{"formula": "Na2SnMoO6", "sg": "R-3", "xc": "PET-MAD-S 1.6+D3(BJ) (machine-learned potential)", "unit cell volume (hexagonal axes, Z = 3) [Å³]": 345.8, "volume per atom [Å³]": 11.53}
{"formula": "fcc Ir", "sg": "Fm-3m", "xc": "PET-MAD-S 1.6 (machine-learned potential)", "unit cell volume [Å³]": 57.18, "number of atoms in the cell": 4}